r2SCAN run on CaMg2TeO6 (space group R3) finished: cell volume V (hexagonal axes, Z = 3) = 338.4 Å³
r2SCAN run on tetragonal In5LaRh (space group P4/mmm, no. 123) finished: cell volume V = 169.1 Å³, number of atoms in the cell = 7
LDA run on Nb3Ir (space group Pm-3n) finished: cell volume V = 131.1 Å³, number of formula units Z = 2
HSE06 run on orthorhombic Nb3V2 (space group Fmmm, no. 69) (remark: doubtful: it relaxed to a cell whose proportions differ from the given one's by over 8%) finished: cell volume V = 320.1 Å³, number of atoms in the cell = 20
r2SCAN run on cubic OTi4Zn2 (space group Fd-3m, no. 227) finished: cell volume V = 1539 Å³, number of atoms in the cell = 112
SevenNet-0 (machine-learned potential) run on Al2B3N3P2 (space group Cm) finished: cell volume V = 197.4 Å³, number of formula units Z = 2, volume per atom = 9.870 Å³
PBEsol run on tetragonal InO4V (space group I41/a, no. 88) finished: cell volume V (Z = 4) = 262.1 Å³, volume per atom = 10.92 Å³
MACE-MPA-0 (machine-learned potential) run on Zr2SeS (space group Imma) finished: cell volume V = 325.3 Å³, number of formula units Z = 4, volume per atom = 20.33 Å³
HSE06 run on tetragonal F6K3Sc (space group I4/m, no. 87) finished: cell volume V = 353.7 Å³, number of formula units Z = 2, volume per atom = 17.69 Å³
r2SCAN run on orthorhombic Au5Mo3 (space group Cmmm, no. 65) finished: cell volume V = 271.0 Å³, number of atoms in the cell = 16, volume per atom = 16.94 Å³
PBE run on monoclinic LiSbSe2 (space group Cm, no. 8) finished: cell volume V = 195.8 Å³, number of formula units Z = 2
rev-vdW-DF2 run on tetragonal Pb2Te3Zn (space group I-4m2, no. 119) finished: cell volume V = 493.6 Å³, number of formula units Z = 2
MACE-MPA-0 (machine-learned potential) run on YZr2Cu (space group P4mm) finished: cell volume V = 89.58 Å³, number of formula units Z = 1
r2SCAN0 run on monoclinic F5Mo (space group C2/m, no. 12) finished: cell volume V = 712.3 Å³, number of atoms in the cell = 48
vdW-DF3-opt2 run on trigonal GaGeSSb (space group P3m1, no. 156) finished: cell volume V (4 atoms) = 102.3 Å³
PBEsol run on La2HgGeO6 (space group P4/mmm) finished: cell volume V = 135.9 Å³, number of atoms in the cell = 10
r2SCAN run on orthorhombic Pt2SiZr (space group Cmcm, no. 63) finished: cell volume V = 257.6 Å³, number of atoms in the cell = 16, volume per atom = 16.10 Å³
r2SCAN+rVV10 run on Ni12OsTa7Te12 (space group P2/m) finished: cell volume V (64 atoms) = 1257 Å³, volume per atom = 19.64 Å³
PET-MAD-S 1.6 (machine-learned potential) run on trigonal InSn2Te3 (space group P-3m1, no. 164) finished: cell volume V = 190.8 Å³, number of formula units Z = 1, volume per atom = 31.80 Å³
r2SCAN run on orthorhombic BrOV (space group Pmmn, no. 59) finished: cell volume V = 111.9 Å³, number of atoms in the cell = 6, volume per atom = 18.65 Å³
r2SCAN run on SrPtZnAs2 (space group I-4m2) finished: cell volume V (Z = 2) = 206.9 Å³
r2SCAN run on SrRh (space group Pm-3m) finished: cell volume V (Z = 1) = 45.92 Å³, volume per atom = 22.96 Å³
HSEsol run on monoclinic Cu2GeHgSe2Te2 (space group C2, no. 5) finished: cell volume V (Z = 2) = 401.0 Å³, volume per atom = 25.06 Å³
PET-OMat-S (machine-learned potential) run on Hf5NbFe4 (space group P4/mmm) finished: cell volume V = 163.6 Å³, number of formula units Z = 1, volume per atom = 16.36 Å³
SevenNet-l3i5 (machine-learned potential) run on rhombohedral AlInPSb (space group R3m, no. 160) finished: cell volume V (hexagonal axes) = 332.6 Å³, number of formula units Z = 3, volume per atom = 27.72 Å³
MACE-MPA-0 (machine-learned potential) run on orthorhombic AlAs2B (space group I212121, no. 24) finished: cell volume V (32 atoms) = 590.9 Å³, volume per atom = 18.47 Å³
PBEsol run on orthorhombic HfO8Ta2V (space group C222, no. 21) finished: cell volume V = 307.7 Å³, number of atoms in the cell = 24
BEEF-vdW run on orthorhombic AlCoGe (space group Pnma, no. 62) finished: cell volume V (12 atoms) = 176.3 Å³
PBE+D3(BJ) run on monoclinic BiSbTe3 (space group Cm, no. 8) finished: cell volume V = 1302 Å³, number of atoms in the cell = 40, volume per atom = 32.55 Å³
vdW-DF run on trigonal AlCaF6Li (space group P312, no. 149) finished: cell volume V (9 atoms) = 112.2 Å³, volume per atom = 12.46 Å³
HSE06 run on HfNb4 (space group C2/m) finished: cell volume V = 187.2 Å³, number of formula units Z = 2, volume per atom = 18.72 Å³
r2SCAN+rVV10 run on triclinic Ba20OTe19 (space group P-1, no. 2) finished: cell volume V = 3426 Å³, number of formula units Z = 2, volume per atom = 42.83 Å³